DFT results

| Compound | Symmetry | Case | Functional | Remark | Result |
|---|---|---|---|---|---|
| CdRuNi₂C | P4/mmm | - | MACE-MPA-0 (machine-learned potential) | without LO-TO splitting | top zone-centre optical mode 427 1/cm |
| niobium(III) oxide | R3̄ | at 300 K | DFT-r2SCAN | - | cubic-to-harmonic force ratio in percent at classical thermal displacements 13; four-phonon share of heat-carrying phonon scattering in per cent 2; wave-like tunneling share of κ_L in percent 2 |
| InTiF₄ | C2/c | - | r2SCAN+U | - | F 2p orbital occupancy per atom 5.6; centroid of the occupied F 2p PDOS (E_VBM = 0) -5.96 eV |
| LiClO₄·H₂O | C2/c | - | DFT-r2SCAN | - | electric field gradient V_zz at Cl -0.75 ×10²¹ V/m²; chlorine electric field gradient (EFG) asymmetry parameter 0.25; Cl NQCC (absolute value) 1.48 MHz; maximum chlorine nuclear quadrupole resonance (NQR) frequency 0.746 MHz |
| ordered Ga₃.₅Al₀.₅N₃P | Cm | neutral N-site vacancy (V_{N}) (site 2 of 6), 32-atom cell | DFT-PBEsol | - | density of states within about 0.4 eV of the Fermi energy 0.099 states/eV per atom |
| Ni₂Rh₅Pt | I4/mmm | - | DFT-r2SCAN | - | unscreened free-electron (Drude) plasma energy 6.91 eV; minimum unscreened ħω_p over polarizations 6.83 eV; lowest plasmon energy 8.49 eV; plasmonic figure of merit −ε′/ε″ at 633 nm 0.97; solar-weighted absorptance of an optically thick sample 20 %; visible light transmittance of a 10 nm film 13 % |
| MgGa₂Br₂Cl₆ | P3̄ | - | r2SCAN+rVV10 | - | hole effective mass m_h* in the (001) plane 8.5 m₀; effective mass of holes in the c direction 19 m₀ |
| Zn₄Ga₅Al₂ | Immm | - | DFT-r2SCAN | - | electric field gradient V_zz at Al -0.24 ×10²¹ V/m²; aluminum electric field gradient (EFG) asymmetry parameter 0.96; Al NQCC (absolute value) 0.836 MHz; maximum aluminum nuclear quadrupole resonance (NQR) frequency 0.223 MHz |